CsNa2Pb2F7 in I4/mmm, #139
functional: HSE06 under pressure (with r²SCAN's cells and pressures)
volume deformation potential aV of the smallest direct HSE06 gap: 4.52 eV